Simulation summary

Q: What does PBEsol+DMFT give for Au3NbS3Se (space group R3m)?
A: The largest paramagnetic-state d-shell local moment at long times is 0.000 Bohr magnetons and the largest unscreened (instantaneous) d-shell local moment is 1.680 Bohr magnetons.

Task: estimate the PBEsol+DMFT result for HfZrMoO6 (space group Cm).
Answer: largest paramagnetic-state d-shell local moment at long times 1.760 Bohr magnetons and largest unscreened (instantaneous) d-shell local moment 2.171 Bohr magnetons

Task: estimate the PBEsol+DMFT result for L12 TaCo3.
Answer: largest paramagnetic-state d-shell local moment at long times 0.218 Bohr magnetons, largest unscreened (instantaneous) d-shell local moment 1.440 Bohr magnetons and quasiparticle mass enhancement 1.476

Task: estimate the PBEsol+DMFT result for MnCoGe (space group P63/mmc).
Answer: largest paramagnetic-state d-shell local moment at long times 2.750 Bohr magnetons and largest unscreened (instantaneous) d-shell local moment 3.093 Bohr magnetons

Task: estimate the PBEsol+DMFT result for a film, in (0001) orientation, of Pt3Au2 (roughly 12 Å in thickness, a {111} face of the cubic parent, outermost platinum substituted with palladium).
Answer: largest paramagnetic-state d-shell local moment at long times 0.070 Bohr magnetons, largest unscreened (instantaneous) d-shell local moment 0.620 Bohr magnetons and quasiparticle mass enhancement 1.072

Task: estimate the PBEsol+DMFT result for Sc4CuO7 (space group C2/m).
Answer: largest paramagnetic-state d-shell local moment at long times 0.735 Bohr magnetons and largest unscreened (instantaneous) d-shell local moment 0.905 Bohr magnetons

Task: estimate the PBEsol+DMFT result for L12 Fe3Pt (space group Pm-3m).
Answer: largest paramagnetic-state d-shell local moment at long times 1.933 Bohr magnetons and largest unscreened (instantaneous) d-shell local moment 2.470 Bohr magnetons

Q: What does PBEsol+DMFT give for FeSn2 (space group Fmmm)?
A: The largest paramagnetic-state d-shell local moment at long times is 1.193 Bohr magnetons, the largest unscreened (instantaneous) d-shell local moment is 2.011 Bohr magnetons and the quasiparticle mass enhancement is 3.244.

Q: What does PBEsol+DMFT give for RuPtPdCu (space group F-43m)?
A: The largest paramagnetic-state d-shell local moment at long times is 1.321 Bohr magnetons, the largest unscreened (instantaneous) d-shell local moment is 1.951 Bohr magnetons and the quasiparticle mass enhancement is 2.389.

Q: What does PBEsol+DMFT give for NbNiSi (space group Imm2)?
A: The largest paramagnetic-state d-shell local moment at long times is 0.100 Bohr magnetons, the largest unscreened (instantaneous) d-shell local moment is 1.736 Bohr magnetons and the quasiparticle mass enhancement is 1.190.

Task: estimate the PBEsol+DMFT result for NbRuCo (space group P63/mmc).
Answer: largest paramagnetic-state d-shell local moment at long times 0.153 Bohr magnetons, largest unscreened (instantaneous) d-shell local moment 1.723 Bohr magnetons and quasiparticle mass enhancement 1.246

Task: estimate the PBEsol+DMFT result for CoNi3GeSi3 (space group R3) ((0001) plane strained biaxially by +1.5%).
Answer: largest paramagnetic-state d-shell local moment at long times 0.085 Bohr magnetons, largest unscreened (instantaneous) d-shell local moment 1.331 Bohr magnetons and quasiparticle mass enhancement 1.163

Q: What does PBEsol+DMFT give for Sc3Ag3MnSe8 (space group R-3m)?
A: The largest paramagnetic-state d-shell local moment at long times is 3.477 Bohr magnetons and the largest unscreened (instantaneous) d-shell local moment is 3.664 Bohr magnetons.

Task: estimate the PBEsol+DMFT result for Ni substituting for Ga in hexagonal GaTe (space group P63/mmc) (1 in 16).
Answer: largest paramagnetic-state d-shell local moment at long times 0.287 Bohr magnetons and largest unscreened (instantaneous) d-shell local moment 0.976 Bohr magnetons

Q: What does PBEsol+DMFT give for MnRh2Al3 (space group P4/mmm) ((001) plane strained biaxially by -0.75%)?
A: The largest paramagnetic-state d-shell local moment at long times is 2.452 Bohr magnetons and the largest unscreened (instantaneous) d-shell local moment is 2.886 Bohr magnetons.

Q: What does PBEsol+DMFT give for Pd6CoAl2 (space group Fmmm)?
A: The largest paramagnetic-state d-shell local moment at long times is 1.888 Bohr magnetons and the largest unscreened (instantaneous) d-shell local moment is 1.981 Bohr magnetons.